{"formula": "InFe2Y", "sg": "Pmma, No. 51", "xc": "DFT (r2SCAN)", "nearest neighbours (Fe–Fe) [Å]": 2.47, "nearest neighbours (Fe–In) [Å]": 2.78, "nearest neighbours (Y–Fe) [Å]": 2.80}